{"formula": "KSCN (potassium rhodanide)", "sg": "Pbcm", "xc": "r2SCAN+rVV10", "hole self-trapping energy [eV]": 0.21, "hole polaron level above the VBM [eV]": 0.77}